| compound | space group | case | theory | atomic volume [Å³ per atom] |
|---|---|---|---|---|
| KGaUCl6 | P-31c | - | r2SCAN+U | 34 |
| Li3Ga | Fm-3m | at 3 GPa | r2SCAN+D3(BJ) | 14 |
| antiperovskite Mn3CuN | - | - | r²SCAN | 12 |
| Ba3IrO6 | C2/m | -2.4% biaxial strain in the (010) plane | HSE06 | 16 |
| NiRhIrO6 | #163 | - | r2SCAN+U | 11 |
| Sn3Si7 | #119 | (001) plane strained biaxially by -0.5% | GFN1-xTB (tight binding) | 25 |
| Y4C | P-3m1 | - | r²SCAN | 28 |
| FeCu2Au | #166 | - | LDA | 13 |